{"formula": "AgHg2TlTe4", "sg": "I-42m", "xc": "PET-OMat-S+D3(BJ) (machine-learned potential)", "remark": "without LO-TO splitting", "ω_max(Γ) [1/cm]": 144}
{"formula": "CsNaHgO2", "sg": "I4mm", "xc": "AM05", "electron effective mass m* [m_e]": 0.71}